DFT results

monoclinic Pd₅B in Cm, monoclinic by r2SCAN => interband ε2 (3 eV) 10, interband ε2 (5 eV) 5.3
monoclinic Cs₂SiH₄F₂ in C2/m, monoclinic by r2SCAN => hole mass (along b) 1.2 m_e, hole mass (at 13° from the normal to the ab plane) 1.6 m_e, hole mass (at 13° from a) 6.4 m_e
cubic RuRh₇ in Fm3̄m, cubic by r2SCAN => volume 14 Å³ per atom
orthorhombic Ti₂TaW₃ in Cmmm, orthorhombic by revTPSS => calculated band gap 0.0 eV
monoclinic Cu₂Au₄O₃ in C2, monoclinic by r2SCAN => volume 13 Å³ per atom
orthorhombic KHC₄O₄F₂ in Pbcm, orthorhombic by r2SCAN+rVV10 => electron effective mass 1.80 electron masses
monoclinic SrGeO₃ in P2₁/c, monoclinic by r2SCAN => electron density of states mass 0.42 m_e, effective density of conduction states at 300 K 6.9e+18 per cm³, distance to the next conduction band 1.71 eV, hole mass 11 m_e, hole density of states mass 19 m_e, effective density of valence states at 300 K 2e+21 per cm³
monoclinic NaZnBe₂F₈ in C2/m, monoclinic by r2SCAN => nearest neighbours (Be–F) 1.53 Å, nearest neighbours (Zn–F) 1.90 Å, nearest neighbours (Na–F) 2.26 Å
rhombohedral SrSbO₃ in R3̄, rhombohedral by HSEsol => calculated least direct gap 3.03 eV, density 6.12 g/cm³, energy above competing phases 141 meV/atom
tetragonal LaZrSb in P4/nmm, tetragonal by r2SCAN+rVV10 => bulk modulus 76 GPa
LiEuGaF6 in P-31c by r2SCAN => formation energy -3.4 eV per atom
cubic MgGa₃O in Pm3̄m, cubic by HSE06 => lowest optical phonon at the zone centre (negative if imaginary) -251.8 cm⁻¹
orthorhombic C₆H₁₀O₂S in Pnma, orthorhombic by r2SCAN+rVV10 => electron mass (along a) 1.1 m_e, electron mass (along c) 4.0 m_e, electron mass (along b) 5.2 m_e
triclinic ordered SrHf₀.₇₅Ti₀.₂₅O₃ in P1̄, triclinic, As-for-O substitution (site 5 of 6), 1/24 substitution by r2SCAN (remark: doubtful) => calculated widest gap near the Fermi level 1.091 eV
orthorhombic CuGa₃ in Cmmm, orthorhombic by LDA (remark: doubtful: it includes the strain energy of another functional's geometry) => formation energy 0.1 eV per atom
NaGaS2 in C2 by r2SCAN+rVV10 => magnetic moment 0.0 μB per atom
orthorhombic GeO₂(010) surface in Pna2₁, orthorhombic, outermost layer O, subsurface Ge, O and O by r2SCAN => filled surface states above valence top 1.58 eV, tensile surface stress averaged over directions 0.4 N/m
trigonal Al₃P₂As in P3m1, trigonal, Si-for-As substitution, 1/4 substitution by LDA (remark: doubtful: the moment doesn't fit the electron count, so bands are partly filled on this k-mesh) => net spin moment of the cell 0.554 μB, largest spin moment on one atom 0.086 μB
tetragonal TaNb₂Mn in I4/mmm, tetragonal by r2SCAN => permittivity at 633 nm (ε1) -0.63, permittivity at 633 nm (ε2) 26
Sc4H11F in Cm by PBEsol (remark: without LO-TO splitting) => highest zone-center phonon 1542 cm⁻¹
tetragonal Sc₃CrPd₁₂ in P4/mmm, tetragonal by r2SCAN => elastic constant (C11) 200 GPa, elastic constant (C12) 142 GPa, elastic constant (C13) 138 GPa, elastic constant (C33) 205 GPa, elastic constant (C44) 88.4 GPa, elastic constant (C66) 90.3 GPa
trigonal LuCuS₂ in P3m1, trigonal by r2SCAN (remark: signs depend on the cell's orientation) => second-harmonic coefficient (d33) -46.9 pm/V, second-harmonic coefficient (d31) 9.55 pm/V, second-harmonic coefficient (d22) 2.38 pm/V
hexagonal Ti₄InC₂P in P6̄m2, hexagonal, Ta-for-Ti substitution (site 2 of 2), 1/16 substitution by r2SCAN+D3(BJ)-ATM => density of states within about 0.4 eV of the Fermi level 0.418 states/eV per atom
weberite-type Y₃TaO₇ in C222₁, orthorhombic, Y vacancy (V(Y)) diffusion, ion charge: 3, path: the easiest that leads in all three directions by r2SCAN on a learned potential's paths => migration barrier in all three directions 2.49 eV
Mg3In2Se6 in R3, at 300 K by r2SCAN+rVV10 => median free path (heat carriers) 81 nm, median speed (heat carriers) 1.7 km/s, median lifetime (heat carriers) 48 ps
Sc₂Te₀.₃₁₂Se₂.₆₈₈ in Fddd, orthorhombic, configurationally random alloy by r2SCAN+rVV10 => volume 24 Å³ per atom
tetragonal Cu₂NiPS₄ in I4̄, tetragonal by r2SCAN shifted to the HSE06 gap => calculated onset above band gap 0.31 eV, onset of direct absorption at 10 per μm 1.88 eV, direct absorption at 589 nm 15 per μm, efficiency of an ideal solar cell 0.5 μm thick by direct absorption 21.9 %
ilmenite-type CaSnO₃(011̄2) on tetragonal CdGeAs₂(100) by r2SCAN+rVV10 => work of separation 1.10 J/m², shortest distance across 1.87 Å, interface dipole -0.882 eV
tetragonal AgAu₄Zn₅ in P4/mmm, tetragonal by r2SCAN => mean Bader charge (Ag) -0.24 e, mean Bader charge (Au) -0.64 e, mean Bader charge (Zn) 0.56 e
tetragonal TlLaCr₂O₈ in P4/nnc, tetragonal by r2SCAN => quadrupole coupling size (O) 2.18 MHz, highest NQR line (O) 0.633 MHz
tetragonal Au₄Ag in I4/mmm, tetragonal by PET-OMat-S (machine-learned potential) => lowest optical phonon at the zone centre (negative if imaginary) 36.51 cm⁻¹
1L-WSSe (S side down) supported on Cu(111) by r2SCAN+rVV10 with HSE06 band edges (remark: this method failed a lab check: a barrier's change between two contacts, against spectra) => electron barrier 0.401 eV, hole barrier 1.53 eV